Simulation summary

We ran DFT (r2SCAN) on Sr7Zr(BO3)6 [R-3, No. 148] and found that its wavenumber of the highest-lying longitudinal polar phonon is 1393 cm⁻¹. We ran r²SCAN+U+rVV10 and HSE06 on MnC4H4O4·4H2O [P-1, No. 2] and found that its wavenumber of the highest-lying longitudinal polar phonon is 3523 cm⁻¹. We ran r²SCAN and r²SCAN+rVV10 on TiGeSe4 [Cmc21, No. 36] and found that its wavenumber of the highest-lying longitudinal polar phonon is 335 cm⁻¹. When SrHgO2 [R-3m, No. 166] is calculated with DFT (r2SCAN), the wavenumber of the highest-lying longitudinal polar phonon is 721 cm⁻¹. We ran DFT (r2SCAN) on Ta2Ir2GaSb [I-42d] and found that its wavenumber of the highest-lying longitudinal polar phonon is 236 cm⁻¹. When Gd3WO6(BO3) [P63] is calculated with r²SCAN and HSE06, the wavenumber of the highest-lying longitudinal polar phonon is 1367 cm⁻¹. When Ca3P6O6N8 [P-3, No. 147] is calculated with DFT (r2SCAN), the wavenumber of the highest-lying longitudinal polar phonon is 1281 cm⁻¹. When AsP3 [Cm, No. 8] is calculated with r²SCAN and r²SCAN+rVV10, the wavenumber of the highest-lying longitudinal polar phonon is 501 cm⁻¹. When BaZnOSe [Cmcm] is calculated with DFT (r2SCAN), the wavenumber of the highest-lying longitudinal polar phonon is 625 cm⁻¹.